According to r2SCAN, Cu$_2$Ag$_5$Zn$_4$ (C2/m) has an average atomic basin volume of copper from Bader analysis of 12.8 Å³, an average atomic basin volume of silver from Bader analysis of 17.1 Å³ and an average atomic basin volume of zinc from Bader analysis of 13.5 Å³.